Simulation summary

Within r2SCAN+rVV10, hexagonal Hf (10-11) grown on orthorhombic SrHfO3 (001) is found to have a shortest distance across of 2.12 Å and an interface dipole of 1.67 eV.
Within r2SCAN+rVV10, tetragonal Sn (100) grown on cubic GeTe (110) is found to have a shortest distance across of 2.88 Å and an interface dipole of -0.466 eV.
Within r2SCAN+rVV10, trigonal SiO2 (10-10) grown on monoclinic Nb2O5 (100) is found to have a shortest distance across of 1.63 Å.
tetragonal AgLaOS (001) grown on TiO2 (100) (P4_2/mnm) was studied in r2SCAN+rVV10, where its shortest distance across equals 2.28 Å.